First-principles data

- Cmcm CaPtO3(110) on R-3m Sr3P2O8(01-12): r²SCAN+rVV10 with HSE06 band edges VBO (CaPtO3 relative to Sr3P2O8) 2.90 eV, CBO (CaPtO3 relative to Sr3P2O8) -1.52 eV
- I-42d CdSnAs2(100) on top of P-4m2 CdZnTe2(001) [zincblende (100)], fit 3: r²SCAN+rVV10 (remark: not checked against measurements) VBO (CdSnAs2 relative to CdZnTe2) 0.34 eV, CBO (CdSnAs2 relative to CdZnTe2) -0.78 eV